First-principles data

* CeNi (Cmcm, #63): r2SCAN meta-GGA ρλ product along the least favorable axis 15.8 ×10⁻¹⁶ Ω m², transport spin polarization -42 %